Computed values

We ran r²SCAN+rVV10 on K3Sc3US8 (R-3m) and found that its distance between the nearest scandium and sulfur atoms is 2.60 Å, its distance between the nearest uranium and sulfur atoms is 2.70 Å and its distance between the nearest potassium and sulfur atoms is 3.16 Å. When BaSe2F10 (C2/c) is calculated with r²SCAN+rVV10, the distance between the nearest selenium and fluorine atoms is 1.77 Å and the distance between the nearest barium and fluorine atoms is 2.69 Å. We ran r2SCAN meta-GGA on orthorhombic Sc4TeSe2 (#63) and found that its distance between the nearest scandium and selenium atoms is 2.58 Å and its distance between the nearest scandium and tellurium atoms is 2.92 Å. When tetragonal BaNi2In2 (#129) is calculated with r2SCAN meta-GGA, the distance between the nearest nickel and indium atoms is 2.61 Å and the distance between the nearest barium and nickel atoms is 3.37 Å. We ran r2SCAN meta-GGA on monoclinic Ag3PdF6 (#14) and found that its distance between the nearest palladium and fluorine atoms is 1.98 Å and its distance between the nearest silver and fluorine atoms is 2.32 Å. When monoclinic C14H18Br2N2O2 (#14) is calculated with r²SCAN+rVV10, the distance between the nearest hydrogen and nitrogen atoms is 1.02 Å, the distance between the nearest carbon and hydrogen atoms is 1.08 Å, the distance between the nearest carbon and oxygen atoms is 1.23 Å, the smallest carbon–carbon separation d_min is 1.39 Å and the distance between the nearest carbon and bromine atoms is 2.03 Å. When La4RhAl (F-43m) is calculated with r2SCAN meta-GGA, the smallest aluminum–aluminum separation d_min is 2.89 Å, the distance between the nearest lanthanum and rhodium atoms is 2.90 Å and the distance between the nearest lanthanum and aluminum atoms is 3.51 Å. When trigonal TlYMgCl6 (#163) is calculated with r²SCAN+rVV10, the distance between the nearest magnesium and chlorine atoms is 2.51 Å, the distance between the nearest yttrium and chlorine atoms is 2.64 Å and the distance between the nearest thallium and chlorine atoms is 3.16 Å. When triclinic C9H10Cl2CuN2 (#2) is calculated with r²SCAN+rVV10, the distance between the nearest hydrogen and carbon atoms is 1.08 Å, the distance between the nearest nitrogen and carbon atoms is 1.29 Å, the distance between the nearest nitrogen and copper atoms is 1.97 Å and the distance between the nearest copper and chlorine atoms is 2.21 Å. We ran r²SCAN+rVV10 on triclinic C18H16N4O2S (#1) and found that its distance between the nearest hydrogen and nitrogen atoms is 1.02 Å, its distance between the nearest carbon and hydrogen atoms is 1.08 Å, its distance between the nearest carbon and oxygen atoms is 1.24 Å, its distance between the nearest carbon and nitrogen atoms is 1.33 Å, its smallest carbon–carbon separation d_min is 1.38 Å and its distance between the nearest carbon and sulfur atoms is 1.72 Å. When rhombohedral Rb3Au3Sb2 (#166) is calculated with r²SCAN+rVV10, the distance between the nearest gold and antimony atoms is 2.67 Å, the smallest rubidium–rubidium separation d_min is 3.49 Å and the distance between the nearest rubidium and antimony atoms is 3.59 Å. When Sr2NiGe3 (Fmmm) is calculated with r2SCAN meta-GGA, the distance between the nearest nickel and germanium atoms is 2.30 Å and the distance between the nearest strontium and germanium atoms is 3.32 Å. We ran r2SCAN meta-GGA on tetragonal ordered Hf0.5Zr0.5Co (#123) and found that its distance between the nearest hafnium and cobalt atoms is 2.76 Å and its distance between the nearest zirconium and cobalt atoms is 2.76 Å. When BaMg4Si3 (P4/mmm) is calculated with r2SCAN meta-GGA, the smallest silicon–silicon separation d_min is 2.45 Å, the distance between the nearest magnesium and silicon atoms is 2.75 Å and the distance between the nearest barium and silicon atoms is 3.48 Å. We ran r2SCAN meta-GGA on tetragonal Hf4Zn (#139) and found that its distance between the nearest hafnium and zinc atoms is 2.88 Å and its smallest hafnium–hafnium separation d_min is 3.10 Å. We ran r2SCAN meta-GGA on orthorhombic La2YZnS5 (#36) and found that its distance between the nearest zinc and sulfur atoms is 2.27 Å, its distance between the nearest yttrium and sulfur atoms is 2.69 Å and its distance between the nearest lanthanum and sulfur atoms is 2.97 Å. When tetragonal RhIr2Pt (#99) is calculated with r2SCAN meta-GGA, the smallest iridium–iridium separation d_min is 2.67 Å, the distance between the nearest rhodium and iridium atoms is 2.69 Å and the smallest platinum–platinum separation d_min is 2.72 Å. When YbPu(BO3)2 (R-3) is calculated with r2SCAN meta-GGA, the distance between the nearest boron and oxygen atoms is 1.38 Å, the distance between the nearest ytterbium and oxygen atoms is 2.29 Å and the distance between the nearest plutonium and oxygen atoms is 2.34 Å. When tetragonal LaSc2Ga2 (#139) is calculated with r2SCAN meta-GGA, the smallest gallium–gallium separation d_min is 2.52 Å, the distance between the nearest scandium and gallium atoms is 2.86 Å and the distance between the nearest lanthanum and gallium atoms is 3.39 Å. When monoclinic Sr2ZnO3 (#15) is calculated with r2SCAN meta-GGA, the distance between the nearest zinc and oxygen atoms is 1.94 Å and the distance between the nearest strontium and oxygen atoms is 2.45 Å. When orthorhombic Zr2Pd3Si4 (#64) is calculated with r2SCAN meta-GGA, the distance between the nearest palladium and silicon atoms is 2.40 Å and the distance between the nearest zirconium and silicon atoms is 2.87 Å. When tetragonal NbPd12Sn3 (#123) is calculated with r2SCAN meta-GGA, the distance between the nearest niobium and palladium atoms is 2.75 Å, the smallest palladium–palladium separation d_min is 2.75 Å and the distance between the nearest palladium and tin atoms is 2.79 Å. When tetragonal TiNbMn2 (#123) is calculated with r2SCAN meta-GGA, the distance between the nearest titanium and manganese atoms is 2.61 Å and the distance between the nearest niobium and manganese atoms is 2.62 Å. We ran r2SCAN meta-GGA on orthorhombic LiInSeS (#24) and found that its distance between the nearest lithium and sulfur atoms is 2.45 Å, its distance between the nearest indium and sulfur atoms is 2.49 Å and its distance between the nearest lithium and selenium atoms is 2.55 Å. When Cs2SrCd2Te4 (C2/m) is calculated with r²SCAN+rVV10, the distance between the nearest cadmium and tellurium atoms is 2.77 Å, the distance between the nearest strontium and tellurium atoms is 3.30 Å and the distance between the nearest cesium and tellurium atoms is 3.86 Å. We ran r2SCAN meta-GGA on orthorhombic Sc6RhIn5 (#65) and found that its distance between the nearest scandium and rhodium atoms is 2.85 Å and its distance between the nearest scandium and indium atoms is 2.94 Å. When orthorhombic In5As3S3 (#25) is calculated with r²SCAN+rVV10, the distance between the nearest indium and sulfur atoms is 2.40 Å and the distance between the nearest indium and arsenic atoms is 2.60 Å. We ran r2SCAN meta-GGA on orthorhombic K3PaO4 (#65) and found that its distance between the nearest protactinium and oxygen atoms is 2.03 Å and its distance between the nearest potassium and oxygen atoms is 2.68 Å. We ran r2SCAN meta-GGA on LiNp2MoO8 (Cmmm) and found that its distance between the nearest molybdenum and oxygen atoms is 1.89 Å, its distance between the nearest lithium and oxygen atoms is 2.06 Å and its distance between the nearest neptunium and oxygen atoms is 2.13 Å. We ran r²SCAN+rVV10 on Ag4I2BrCl (I-42m) and found that its distance between the nearest silver and chlorine atoms is 2.62 Å, its distance between the nearest silver and bromine atoms is 2.73 Å and its distance between the nearest silver and iodine atoms is 2.83 Å. When Na3Sc2MoO6 (C2/m) is calculated with r²SCAN+U, the distance between the nearest scandium and oxygen atoms is 2.13 Å, the distance between the nearest molybdenum and oxygen atoms is 2.16 Å and the distance between the nearest sodium and oxygen atoms is 2.39 Å. When triclinic WNi5Ir4 (#2) is calculated with r2SCAN meta-GGA, the distance between the nearest nickel and iridium atoms is 2.53 Å, the smallest nickel–nickel separation d_min is 2.59 Å and the distance between the nearest tungsten and nickel atoms is 2.59 Å.